First-principles data

We ran r2SCAN+rVV10 on the (211) surface plane of Cl₂InTl in P4mm, tetragonal (remark: perhaps lowered by a distortion) and found that its surface energy is 0.27 J/m2.